Computed values

Calculations on BiSnTi6 [Pm-3] with r²SCAN yield a unit-cell volume of 148.2 Å³ and a number of atoms in the cell of 8.
Calculations on NbSiC2 [R3m] with PET-OMat-S (machine-learned potential) yield a unit cell volume (hexagonal axes, Z = 3) of 149.7 Å³.
Calculations on stillwellite-type NdSiBO5 [P3_1] with r2SCAN+rVV10 yield a unit cell volume (24 atoms) of 265.4 Å³ and a volume per atom of 11.06 Å³.
With GGA-PBEsol, we obtain for Pb2SSe [P3m1] a volume of the unit cell of 109.8 Å³, a number of formula units Z of 1 and a volume per atom of 27.46 Å³.
Calculations on ZnTe [F-43m] with GGA-PBE yield a volume of the conventional unit cell of 236.0 Å³, a number of formula units Z of 4 and a volume per atom of 29.49 Å³.
With r²SCAN, we obtain for Gd2SiI2 [P-3m1] a cell volume (5 atoms) of 173.1 Å³ and a volume per atom of 34.61 Å³.
Calculations on Ti3TaSi8 [Cm] with GGA-PBEsol yield a unit cell volume of 338.0 Å³ and a number of atoms in the cell of 24.
With GGA-PBE, we obtain for Cu4Ni13Tm6 [Im-3m] a cell volume V (46 atoms) of 683.6 Å³.
Calculations on Hf2ZrO6 [C222] with GGA-PBE yield a unit-cell volume (18 atoms) of 455.7 Å³.
Calculations on Si28C3As [I-43m] with B3LYP yield a unit-cell volume of 1181 Å³ and a number of atoms in the cell of 64.
Calculations on RuLaSr2O6 [P4/mmm] with SevenNet-0 (machine-learned potential) yield a unit cell volume of 160.8 Å³ and a number of atoms in the cell of 10.
With r2SCAN+D3(BJ), we obtain for GaAl2BN4 [I-4] a conventional cell volume (16 atoms) of 148.8 Å³.
With r2SCAN+rVV10, we obtain for SnLa2As [Cmcm] a conventional cell volume (16 atoms) of 493.1 Å³.
Calculations on Pd4HfScSi2 [Amm2] with GGA-PBEsol yield a unit cell volume of 248.7 Å³, a number of formula units Z of 2 and a volume per atom of 15.54 Å³.
Calculations on MoHf3C4 [Pmmm] with r²SCAN yield a volume of the conventional unit cell of 94.90 Å³, a number of formula units Z of 1 and a volume per atom of 11.86 Å³.
Calculations on Au2Mg3Ge4 [C2/m] with GGA-PBEsol yield a volume of the conventional unit cell (18 atoms) of 340.7 Å³.
With RPBE, we obtain for fluorite-type PbF2 a unit cell volume (Z = 4) of 223.9 Å³ and a volume per atom of 18.66 Å³.
With GGA-PBE, we obtain for Sr2RhO4 [I4/mmm] a unit-cell volume (Z = 2) of 196.5 Å³ and a volume per atom of 14.04 Å³.
With rVV10, we obtain for SnCdO3 [C2/m] a unit cell volume (20 atoms) of 283.1 Å³ and a volume per atom of 14.15 Å³.
Calculations on Al4Ge3Sb4SiO24 [Pmm2] with r2SCAN+rVV10 yield a volume of the unit cell of 348.5 Å³ and a number of formula units Z of 1.
Calculations on Cu3CoIr4Sr8 [R3m] with SevenNet-0 (machine-learned potential) yield a unit-cell volume (hexagonal axes) of 1608 Å³ and a number of formula units Z of 3.
With SevenNet-l3i5 (machine-learned potential), we obtain for InFe7N2 [Fm-3m] a volume of the unit cell of 439.8 Å³ and a number of formula units Z of 4.
With GGA-PBEsol, we obtain for In3GaN4 [P63mc] a cell volume (16 atoms) of 229.8 Å³ and a volume per atom of 14.36 Å³.
Calculations on Sr2GaP2O8F2 [P21/c] with HSE06 yield a unit cell volume of 775.9 Å³ and a number of formula units Z of 4.